Q: What does r2SCAN meta-GGA give for orthorhombic La3Co2Pd18Si6 in Immm?
A: The cell volume V (58 atoms) is 933.2 Å³.

Q: What does PET-OMAD-S (machine-learned potential) give for trigonal CaCu2Se2 in P-3m1?
A: The cell volume V (5 atoms) is 94.22 Å³.

Q: What does SevenNet-0 (machine-learned potential) give for Na3Li2RuO4 in C2?
A: The cell volume V (Z = 2) is 269.2 Å³.

Q: What does HSE06 hybrid DFT give for orthorhombic FeGa2Ru3O12 in Cmm2?
A: The cell volume V (Z = 2) is 360.7 Å³ and the volume per atom is 10.02 Å³.

Task: estimate the r2SCAN meta-GGA result for LaTiNbO6 in Cc.
Answer: cell volume V (36 atoms) 475.6 Å³

Q: What does r2SCAN+SOC give for Zn2Cd2SeTe3 in Amm2?
A: The cell volume V (16 atoms) is 483.3 Å³.

Task: estimate the revTPSS result for Ba2BeN2 in I4/mmm.
Answer: cell volume V 203.5 Å³ and number of formula units Z 2

Task: estimate the r2SCAN+rVV10 result for orthorhombic Ba2CaRh in Immm.
Answer: cell volume V (Z = 2) 333.4 Å³

Q: What does r2SCAN meta-GGA give for YInTe3 in R3m?
A: The cell volume V (hexagonal axes, Z = 3) is 546.8 Å³ and the volume per atom is 36.45 Å³.

Q: What does r2SCAN+U give for KTi3F9 in C2?
A: The cell volume V is 403.8 Å³ and the number of atoms in the cell is 26.

Task: estimate the DFT-LDA result for MoCuAl4 in I4/mmm.
Answer: cell volume V 204.2 Å³, number of formula units Z 2 and volume per atom 17.02 Å³

Task: estimate the PET-OMat-S (machine-learned potential) result for MgMnPd4Au2N2 in I4/mmm (remark: not the ground state).
Answer: cell volume V 283.7 Å³, number of formula units Z 2 and volume per atom 14.19 Å³